Calculated properties

CsMnFeO6 (P-31m) by PET-OMat-S (machine-learned potential) (remark: not the ground state) → volume of the conventional unit cell (Z = 2) 294.0 Å³
YBiTe3 (P21/m) by r²SCAN+rVV10 → volume of the conventional unit cell 702.2 Å³, number of formula units Z 4
TaV2P (Cmcm) by r²SCAN → volume of the conventional unit cell (16 atoms) 221.9 Å³
TiIn3 (I4/mmm) by OFR2 → volume of the conventional unit cell (Z = 2) 164.8 Å³, volume per atom 20.59 Å³
AgAlS2 (silver aluminum disulfide) (R3m) by GGA-PBEsol → volume of the conventional unit cell (hexagonal axes, 12 atoms) 215.7 Å³
La3Li3Bi2Sb2 (I-4) by MACE-MPA-0 (machine-learned potential) → volume of the conventional unit cell 1056 Å³, number of formula units Z 4
ZrAu2 (I4/mmm) by GGA-PBEsol → volume of the conventional unit cell (Z = 2) 109.5 Å³, volume per atom 18.24 Å³
CaZrN2 (R-3m) by r²SCAN → volume of the conventional unit cell (hexagonal axes, Z = 3) 159.3 Å³, volume per atom 13.28 Å³